* Ac₃IO₄ (space group P4/mmm), at 300 K: DFT-r2SCAN median mean free path Λ of thermal energy carriers 14 nm, median speed of heat-carrying phonons 1.8 km/s, median lifetime of the phonons responsible for heat conduction 8.2 ps
* CaCoFeSi₂ (space group I4̄m2): DFT-r2SCAN C11 218 GPa, C12 62.8 GPa, C13 60.2 GPa, C33 145 GPa, C44 84.0 GPa, C66 76.2 GPa